DFT results

According to r2SCAN meta-GGA, MgBe2H6 in C2/c has a unit cell volume of 650.2 Å³, a number of formula units Z of 8 and a volume per atom of 9.030 Å³.
At the DFT (PBEsol) level, Sc2S2Te in Immm shows a cell volume (10 atoms) of 241.4 Å³.
According to r2SCAN meta-GGA, Mo2CGe in R3m has a cell volume (hexagonal axes) of 158.5 Å³ and a number of atoms in the cell of 12.
According to r2SCAN meta-GGA, Ag2Al2SnS6 in C2/m has a volume of the conventional unit cell (22 atoms) of 484.9 Å³ and a volume per atom of 22.04 Å³.
At the r2SCAN meta-GGA level, Li4BN2Cl in R-3m shows a unit cell volume (hexagonal axes, 24 atoms) of 310.1 Å³.
At the BLYP level, LaNiBi in F-43m shows a volume of the conventional unit cell (12 atoms) of 326.1 Å³ and a volume per atom of 27.17 Å³.
According to r2SCAN meta-GGA, BaCa4S5 in I4/mmm has a volume of the conventional unit cell of 508.8 Å³, a number of formula units Z of 2 and a volume per atom of 25.44 Å³.
At the r2SCAN+D3(BJ)-ATM level, Ca3Y2LuRh6 in Cmmm shows a cell volume of 464.5 Å³, a number of atoms in the cell of 24 and a volume per atom of 19.35 Å³.